Cr3F8 [P2]; r2SCAN; energy of formation -2.97 eV per atom